DFT results

We ran self-consistent phonons (a learned potential corrected by r2SCAN+rVV10, on DFT's structure as the potential relaxed it when warm) on RbK2Bi (P63/mmc) (temperature: 600) and found that its SCPH lowest static phonon frequency of the superlattice at 600 K with an interatomic potential corrected to the r2SCAN level is -16 cm-1, its static frequency of the softest cell-doubling mode at 600 K (SCPH, r2SCAN-corrected potential) is 5 cm-1, its static frequency of the lowest Γ-point optical phonon at 600 K from SCPH with an r2SCAN-corrected potential is 24 cm-1, its anharmonicity score σ^A at 600 K from SCPH using an r2SCAN+rVV10-corrected MLIP is 0.52 and its σ^A (600 K, SCPH, r2SCAN-corrected MLIP, no zero-point motion) is 0.53.